Computed values

When Sc7Pt2S2 (Imm2) is calculated with r2SCAN, the lowest E$_{f}$ (antisite pair) is 3.29 eV.
When YRuSi2 (Cmcm) (elements: metals) is calculated with r2SCAN, the lowest E$_{f}$ (antisite pair) is 1.75 eV.
When CsCl-type VFe is calculated with r2SCAN, the lowest E$_{f}$ (antisite pair) is -0.33 eV.
When Cu$_{3}$AsSeS$_{3}$ (Cm) is calculated with r2SCAN, the lowest E$_{f}$ (antisite pair) is 1.25 eV.